DFT results

cubic perovskite BaNbO3 [Pm-3m], at 15 GPa by LDA → lowest zone-centre optic mode frequency (negative when imaginary) 151.6 1/cm, direction-averaged CLTE at 300 K 3.688 ×10⁻⁶ K⁻¹, overall Grueneisen parameter (T = 300 K) 1.143, isobaric heat capacity at 300 K 98.05 J/(mol K), standard entropy at 298.15 K 102.35 J/(mol K)